Simulation summary

When monoclinic Hf$_{5}$C$_{2}$N$_{3}$ (space group C2/m, no. 12) is calculated with MACE-MPA-0 (machine-learned potential), the volume of the unit cell is 238.1 Å³, the number of formula units Z is 2 and the volume per atom is 11.90 Å³.
We ran rVV10 on ZnCoSe2 (space group P-4m2) and found that its unit cell volume (Z = 1) is 87.52 Å³.
We ran MACE-MPA-0 (machine-learned potential) on NaLaSn2O6 (space group I-42m) and found that its conventional cell volume (20 atoms) is 265.4 Å³ and its volume per atom is 13.27 Å³.
When orthorhombic Nb$_{2}$CoSi$_{2}$ (space group Immm, no. 71) is calculated with mBEEF, the volume of the unit cell is 137.5 Å³ and the number of formula units Z is 2.
When orthorhombic Ag$_{3}$Zn$_{3}$Ge$_{2}$ (space group Pmm2, no. 25) is calculated with PET-OMat-S (machine-learned potential), the unit cell volume (8 atoms) is 137.6 Å³.
We ran LDA on tetragonal CaFeMnGe$_{2}$ (space group I-4m2, no. 119) and found that its unit cell volume is 157.8 Å³ and its number of formula units Z is 2.
When tetragonal Au$_{3}$GeS$_{4}$ (space group I-42m, no. 121) is calculated with rev-vdW-DF2, the unit cell volume (16 atoms) is 356.2 Å³.
We ran SevenNet-l3i5 (machine-learned potential) on cubic CrAl (space group Pm-3m, no. 221) (remark: not the ground state) and found that its volume of the conventional unit cell (Z = 1) is 26.63 Å³.
When orthorhombic Lu$_{3}$AlO$_{6}$ (space group Cmc2$_{1}$, no. 36) is calculated with r²SCAN, the unit cell volume (Z = 4) is 492.0 Å³ and the volume per atom is 12.30 Å³.
We ran r²SCAN on Ag3RhCl6 (space group R3) and found that its cell volume (hexagonal axes) is 703.2 Å³, its number of atoms in the cell is 30 and its volume per atom is 23.44 Å³.
When TaPtNi2 (space group I4/mmm) is calculated with rMS-RPBEl, the unit cell volume (8 atoms) is 105.8 Å³.
When orthorhombic Be$_{2}$MnBr$_{6}$ (space group Ibam, no. 72) is calculated with r2SCAN+U+rVV10, the volume of the unit cell is 999.0 Å³ and the number of atoms in the cell is 36.
When orthorhombic Pt$_{5}$Ga (space group Cmmm, no. 65) is calculated with r²SCAN, the cell volume (12 atoms) is 180.7 Å³.
When monoclinic TaNbP$_{2}$ (space group Pc, no. 7) is calculated with r²SCAN, the cell volume (8 atoms) is 126.7 Å³ and the volume per atom is 15.84 Å³.
When cubic In$_{4}$SbP$_{3}$ (space group Pm-3m, no. 221) is calculated with LAK, the cell volume is 190.4 Å³, the number of formula units Z is 1 and the volume per atom is 23.80 Å³.
We ran HSE06+D3 on orthorhombic xenon (space group Fmmm, no. 69) and found that its unit cell volume (8 atoms) is 628.7 Å³.
We ran r²SCAN on Ca26HgS27 (space group Fm-3m) and found that its volume of the conventional unit cell is 4977 Å³, its number of formula units Z is 4 and its volume per atom is 23.04 Å³.
When cubic LaRhSe (space group P2$_{1}$3, no. 198) is calculated with r2SCAN+rVV10, the volume of the conventional unit cell is 272.4 Å³ and the number of formula units Z is 4.
We ran r²SCAN on orthorhombic Y$_{2}$RhAgGa$_{4}$ (space group Amm2, no. 38) and found that its cell volume V is 297.0 Å³ and its number of formula units Z is 2.
We ran r²SCAN on tetragonal Ag$_{8}$InAl$_{7}$S$_{16}$ (space group I-4, no. 82) and found that its unit cell volume is 1382 Å³ and its number of atoms in the cell is 64.
When SmAu4Tl2 (space group I4/mmm) is calculated with r²SCAN, the cell volume is 308.8 Å³, the number of formula units Z is 2 and the volume per atom is 22.06 Å³.
We ran GGA-PBEsol on hexagonal Zr$_{3}$RhGa$_{3}$Ge$_{2}$ (space group P-62m, no. 189) and found that its cell volume is 152.0 Å³, its number of formula units Z is 1 and its volume per atom is 16.88 Å³.
We ran GGA-PBE on monoclinic Zr$_{4}$CN (space group P2/c, no. 13) and found that its unit cell volume is 203.5 Å³, its number of atoms in the cell is 12 and its volume per atom is 16.96 Å³.
We ran GGA-PBEsol on TiMnRh2 (space group Pmmm) and found that its conventional cell volume (Z = 1) is 55.19 Å³.
We ran r²SCAN on inverse Heusler Fe$_{2}$CoSi and found that its unit cell volume is 172.5 Å³ and its number of atoms in the cell is 16.
When ZrRuN2 (space group R-3m) is calculated with GGA-PBEsol, the conventional cell volume (hexagonal axes) is 124.2 Å³ and the number of atoms in the cell is 12.
When orthorhombic CrPd$_{6}$Zn$_{5}$ (space group Cmmm, no. 65) is calculated with r²SCAN, the unit cell volume is 338.6 Å³, the number of formula units Z is 2 and the volume per atom is 14.11 Å³.
When monoclinic SnSiO$_{4}$ (space group Cc, no. 9) is calculated with MACE-MPA-0+D3(BJ) (machine-learned potential), the volume of the conventional unit cell (24 atoms) is 388.7 Å³.
We ran r²SCAN on rhombohedral KGdO$_{2}$ (space group R-3m, no. 166) and found that its cell volume V (hexagonal axes) is 199.6 Å³ and its number of atoms in the cell is 12.
When tetragonal KAl$_{2}$TaO$_{6}$ (space group P4mm, no. 99) is calculated with GGA-PBE, the unit-cell volume is 117.9 Å³ and the number of formula units Z is 1.
When cubic Au$_{2}$CuSn (space group Fm-3m, no. 225) is calculated with GGA-PBEsol, the unit cell volume (16 atoms) is 276.4 Å³.
When tetragonal InGaTe$_{2}$ (space group I4/mcm, no. 140) is calculated with r²SCAN, the conventional cell volume is 494.5 Å³, the number of formula units Z is 4 and the volume per atom is 30.91 Å³.